{"compound": "Gd2BiO2", "space_group": "I4/mmm", "method": "r²SCAN", "formation enthalpy [eV atom⁻¹]": -2.87}
{"compound": "Sr0.5Ba0.5GeO3/YGaO3 interface, (001) orientation, at the in-plane lattice constant of SrTiO3", "method": "a dielectric-dependent hybrid with spin–orbit coupling", "ΔE_v (first layer relative to the second layer) [eV]": 0.322, "calculated E_g(first layer) [eV]": 1.416, "calculated E_g(second layer) [eV]": 5.972}
{"compound": "Li2YNpF8", "space_group": "I-4", "method": "r2SCAN+U", "magnetic moment on the neptunium atom [μB]": 3.49}
{"compound": "FeCo2B", "space_group": "Pnma", "method": "r²SCAN", "B_0 [GPa]": 233}
{"compound": "BaCaOsO6", "space_group": "P312", "method": "r2SCAN shifted to the HSE06 gap", "static index of refraction (electronic only)": 2.27, "ε_∞": 5.15, "refractive index at 589 nm": 2.51, "long-wavelength birefringence": 0.026, "birefringence (λ = 589 nm)": 0.031, "energy at which direct absorption first reaches 1 per micrometre [eV]": 2.70}
{"compound": "CsCl-type LaIn", "space_group": "Pm-3m", "method": "WC", "DOS within ~0.2 eV of E_F [states/eV per atom]": 0.596, "mean Fermi velocity ⟨v_F⟩ [10⁵ m/s]": 3.305, "Hill shear modulus [GPa]": 20.66, "aggregate Young's modulus Y (VRH) [GPa]": 55.10, "elastic constant C11 [GPa]": 65.09, "elastic constant C12 [GPa]": 50.07}
{"compound": "(10-10)-oriented IrRh2Pt surface", "space_group": "R-3m", "system": "7.8 Å slab", "method": "PET-OMat-S (machine-learned potential)", "surface energy per unit area [J/m^2]": 2.34}
{"compound": "La4Ce3YN8", "space_group": "R-3m", "method": "r²SCAN", "vibrational free energy at 50 K [meV atom⁻¹]": 38, "vibrational free energy at 100 K [meV atom⁻¹]": 36, "vibrational free energy at 200 K [meV atom⁻¹]": 21, "vibrational free energy at 298 K [meV atom⁻¹]": -4, "vibrational free energy at 600 K [meV atom⁻¹]": -123, "vibrational free energy at 1000 K [meV atom⁻¹]": -338}
{"compound": "DyMn6Ge6", "space_group": "P6/mmm", "method": "r²SCAN", "average interband ε₂ between 800 and 2500 nm": 34}
{"compound": "BaScSe3", "space_group": "C2/m", "method": "r2SCAN+rVV10", "C46 [GPa]": 4.1}
{"compound": "PuSn4Te5", "space_group": "I4/mmm", "method": "r2SCAN+rVV10", "μ_0M [T]": 0.21, "spin polarization at the Fermi level [%]": 24}
{"compound": "LaAsS", "space_group": "Pnma", "method": "r²SCAN", "pressure shift rate of the highest-frequency vibrational mode [cm-1/GPa]": 3.2, "mode Grüneisen parameter of the highest-frequency phonon": 0.93, "lowest Grüneisen parameter among modes from 50 cm-1 upward": 0.14, "bulk modulus (K) [GPa]": 76}